Calculated properties

Crystal & Space group & System & Functional & Remark & Result \\
\hline
NdTm$_{3}$S$_{6}$ & P2$_{1}$/m & - & r2SCAN & - & root mean square displacement (RMSD) of Nd along the crystallographic a axis at 298 K 0.081 Å; rms displacement of Nd along the b axis at 298 K 0.074 Å; rms displacement of Nd along c at 298 K 0.082 Å; root mean square displacement (RMSD) of Tm along the crystallographic a axis at 298 K 0.087 Å; rms displacement of Tm along the b axis at 298 K 0.081 Å; rms displacement of Tm along c at 298 K 0.083 Å \\
BaAg$_{2}$SeS & I4cm & - & r2SCAN+rVV10 & - & P$_{sp}$ 29.4 μC cm⁻²; upper limit of the energy barrier to polarisation reversal 45.3 meV atom⁻¹; upper limit on the depth of the polar energy well 45.3 meV atom⁻¹; upper bound on the theoretical polarization switching field 15.6 MV/cm; energy of the nonpolar reference structure relative to the polar phase 45.3 meV atom⁻¹ \\
C$_{2}$H$_{2}$Cl$_{4}$ & P2$_{1}$2$_{1}$2$_{1}$ & - & r2SCAN+rVV10 & - & average C Bader charge 0.26 e; average H Bader charge 0.15 e; average Cl Bader charge -0.21 e \\
V$_{3}$Cr$_{2}$Pd & P4/mmm & - & r2SCAN & - & density of electronic states at ε$_{F}$ 0.84 per eV per atom \\
Mg$_{2}$Pd$_{2}$Au & C2/m & - & r2SCAN & - & Im ε$_{inter}$ at ħω = 3 eV 8.0; Im ε$_{inter}$ at ħω = 5 eV 4.5 \\
SrPd$_{2}$Pt$_{3}$ & P6/mmm & - & r2SCAN & - & DOS at the Fermi level (SOC included) 0.59 per eV per atom \\
TaNb$_{2}$Mo$_{2}$W$_{6}$ & Cm & under biaxial strain of -3% in the (100) plane & HSE03 & - & N(E) within ~0.4 eV of E$_{F}$ 0.376 states/eV per atom \\
ScTiPt6 & P4/mmm & - & r2SCAN & - & reflectance trough wavelength 420 nm; reflectance at the dip 59 % \\
Tutton salt Rb$_{2}$Mn(SO$_{4}$)$_{2}$·6H$_{2}$O & - & - & r2SCAN+U & - & mean phonon frequency ⟨ω⟩ for Rb atoms 71 cm-1; mean phonon frequency ⟨ω⟩ for Mn atoms 177 cm-1; mean phonon frequency ⟨ω⟩ for H atoms 1702 cm-1; mean phonon frequency ⟨ω⟩ for S atoms 671 cm-1; mean phonon frequency ⟨ω⟩ for O atoms 444 cm-1 \\
P-3m1 BaMg$_{2}$Sb$_{2}$(10-11)/Pm-3m Ca$_{3}$PN(100) interface & - & - & r2SCAN+rVV10 & - & interface separation energy 1.05 J/m^2; closest atomic contact across the interface 2.01 Å; interface dipole 0.81 eV \\
SrNbIr & P4/nmm & - & r2SCAN & - & density of electronic states at ε$_{F}$ 0.70 per eV per atom \\
Sr$_{2}$Pd$_{12}$P$_{7}$ & P-3 & - & r2SCAN & - & CIE 1976 lightness 77; CIELAB a* (+ red, − green) 0.00; b* coordinate in CIELAB colour space 9; chroma (C*$_{ab}$) 9 \\
RuIrNi4Si6 & Pmm2 & - & PBEsol & without LO-TO splitting & maximum zone-center phonon frequency (no LO-TO splitting) 428 cm-1 \\
MgFePd$_{4}$Ga$_{2}$ & P4/mmm & - & r2SCAN+SOC & - & m$_{L}$(Pd) with spins along the c direction 0.007 Bohr magnetons; m$_{orb}$(Pd) for M ∥ a 0.009 Bohr magnetons \\
FeVTe2 & Pmna & - & HSE06 & - & calculated E$_{gap}$ 0.3 eV \\
PrScSi & I4/mmm & - & r2SCAN & - & NN Sc–Si separation 2.89 Å; NN Pr–Si separation 3.19 Å \\
Zn$_{3}$BeTe$_{4}$ & I-42m & carriers: both & PBEsol, with HSE06's band energies & - & percentage of n-type resistivity due to acoustic-phonon scattering, rounded to the nearest 5% 5 %; electron density-of-states effective mass (HSE06) 0.28 m0; hole mobility μ$_{h}$ along the most favorable axis, calculated with full matrix elements 160 cm² V⁻¹ s⁻¹; hole mobility perpendicular to the c axis in a tetragonal, trigonal or hexagonal crystal 160 cm² V⁻¹ s⁻¹; mobility of holes in the c direction for tetragonal, trigonal or hexagonal symmetry 150 cm² V⁻¹ s⁻¹; μ(m*$_{DOS}$/m$_{0}$)^(3/2) for holes 69 cm² V⁻¹ s⁻¹ \\
zircon-type hafnium(IV) silicate & - & F interstitial, in the growth environment that most promotes this defect & r2SCAN with HSE06 band edges & further charges may be stable & E$_{f}$(q = +1, E$_{F}$ = E$_{VBM}$) 1.88 eV; E$_{f}$(q = 0, E$_{F}$ = E$_{VBM}$) 3.67 eV; E$_{f}$(q = -1, E$_{F}$ = E$_{VBM}$) 6.01 eV \\
Bi$_{2}$Sb$_{2}$Te$_{3}$Se$_{3}$ & R3m & holes & r2SCAN+SOC & The undoped crystal's own electrons and holes change the coefficient by 10 μV/K or more up to 10¹⁹ per cm³ at 300 K, up to 10²⁰ at 600 K and up to 10²⁰ at 900 K, and the second set's often at heavier doping and lower temperature too. Those values hang on the gap, and on giving electrons and holes the same relaxation time. r2SCAN usually makes a gap too narrow. HSE06 gives these bands a gap of 0.06 eV & Seebeck coefficient at 900 K and a carrier concentration of 1e+20 cm⁻³ 164 μV K⁻¹; Seebeck coefficient at 900 K and a carrier concentration of 1e+21 cm⁻³ 106 μV K⁻¹ \\
Ca$_{3}$EuPt$_{2}$Si$_{6}$ & P6/mmm & - & r2SCAN & - & main component V$_{zz}$ of the EFG tensor at Ca 1.55 ×10²¹ V/m²; asymmetry parameter of the electric field gradient at Ca 0.43; Ca quadrupolar coupling constant C$_{Q}$ (absolute value) 1.52 MHz; Ca NQR frequency ν$_{NQR}$ (highest line) 0.321 MHz; asymmetry parameter of the electric field gradient at Eu 0.00 \\
SrScHfPt2 & I-4m2 & - & r2SCAN & - & Re ε$_{r}$ at 633 nm wavelength 3.2; ε$_{2}$ at 633 nm 13 \\
Rb$_{4}$Ac$_{3}$ScS$_{8}$ & R-3m & - & r2SCAN+rVV10 & - & mean Bader atomic volume of rubidium 28.7 Å^3; mean Bader atomic volume of scandium 11.3 Å^3; mean Bader atomic volume of actinium 25.0 Å^3; mean Bader atomic volume of sulfur 35.7 Å^3 \\
Mn3IrGe & P213 & - & r2SCAN & - & main component V$_{zz}$ of the EFG tensor at Mn 4.49 ×10²¹ V/m²; asymmetry parameter of the electric field gradient at Mn 0.64; Mn quadrupolar coupling constant C$_{Q}$ (absolute value) 35.8 MHz; Mn NQR frequency ν$_{NQR}$ (highest line) 10.0 MHz; main component V$_{zz}$ of the EFG tensor at Ge 3.73 ×10²¹ V/m²; asymmetry parameter of the electric field gradient at Ge 0.32 \\
Hf$_{3}$Ni$_{2}$Si$_{4}$ & C2/m & - & r2SCAN & - & main component V$_{zz}$ of the EFG tensor at Ni 2.15 ×10²¹ V/m²; asymmetry parameter of the electric field gradient at Ni 0.77; Ni quadrupolar coupling constant C$_{Q}$ (absolute value) 8.44 MHz; Ni NQR frequency ν$_{NQR}$ (highest line) 4.62 MHz \\
diamond(111) covered by VNi$_{2}$ & - & - & r2SCAN with HSE06 band edges & this method failed its lab check & n-type barrier height 3.96 eV; p-type barrier height 1.33 eV \\
Mg3ZnO4 & P4/mmm & - & HSE06 & - & electronic contribution to the dielectric constant 3.31; n 1.82; optical anisotropy Δn 0.014; sub-bandgap reflectance 0.084; electronic polarizability volume 7.82 Å³ per formula unit \\
Ti$_{3}$Nb$_{2}$C$_{4}$ & C2/m & - & r2SCAN & - & ρλ along the worst axis 30.6 ×10⁻¹⁶ Ω m² \\
TiMo3 & Fm-3m & +3% biaxial strain in the (111) plane & MACE-MPA-0 (machine-learned potential) & - & cell volume per atom 16 Å³/atom \\
tungstia & Cc & - & r2SCAN & - & total magnetic moment per atom 0.0 Bohr magnetons per atom \\
Sc$_{2}$PdRh & P4/mmm & - & r2SCAN & - & cell volume per atom 17 Å³/atom \\
NaLiNb$_{2}$O$_{4}$ & P-3m1 & - & r2SCAN & - & m$_{h}$* (ab plane) 0.56 m0; hole effective mass along c 1.7 m0 \\
Sc$_{5}$Si$_{2}$Sb$_{2}$ & Cmce & - & r2SCAN & - & ρλ along the worst axis 48.7 ×10⁻¹⁶ Ω m² \\